Computed values

monoclinic CsAcSnS3 (P2_1/m); r2SCAN+SOC; magnitude of the valence-band spin splitting: 0.00 meV; coefficient α of the SOC-induced valence-band spin splitting: 0.00 eV Å; SOC-induced conduction-band spin splitting: 0.00 meV; conduction band spin splitting parameter αc: 0.00 eV Å
monoclinic Sr3Ga2P4 (C2/c); r2SCAN+SOC; magnitude of the valence-band spin splitting: 0.00 meV; coefficient α of the SOC-induced valence-band spin splitting: 0.00 eV Å; SOC-induced conduction-band spin splitting: 0.00 meV; conduction band spin splitting parameter αc: 0.00 eV Å
cubic KHgTlSe (F-43m); r2SCAN+SOC; magnitude of the valence-band spin splitting: 180 meV; SOC-induced conduction-band spin splitting: 490 meV
orthorhombic zinc selenite (Pbca); r2SCAN+SOC; magnitude of the valence-band spin splitting: 0.00 meV; coefficient α of the SOC-induced valence-band spin splitting: 0.00 eV Å; SOC-induced conduction-band spin splitting: 0.00 meV; conduction band spin splitting parameter αc: 0.00 eV Å
orthorhombic Bi2OS2 (Cmc2_1); r2SCAN+SOC; magnitude of the valence-band spin splitting: 6 meV; SOC-induced conduction-band spin splitting: 650 meV; conduction band spin splitting parameter αc: 2.8 eV Å
tetragonal NaP7 (I4_1/acd); r2SCAN+SOC; magnitude of the valence-band spin splitting: 0.00 meV; coefficient α of the SOC-induced valence-band spin splitting: 0.00 eV Å; SOC-induced conduction-band spin splitting: 0.00 meV; conduction band spin splitting parameter αc: 0.00 eV Å
In2SeS (R3m); r2SCAN+SOC; magnitude of the valence-band spin splitting: 44 meV; coefficient α of the SOC-induced valence-band spin splitting: 0.25 eV Å; SOC-induced conduction-band spin splitting: 160 meV
hexagonal AcTeF (P-6m2); r2SCAN+SOC; magnitude of the valence-band spin splitting: 1 meV; coefficient α of the SOC-induced valence-band spin splitting: 0.06 eV Å; SOC-induced conduction-band spin splitting: 0.00 meV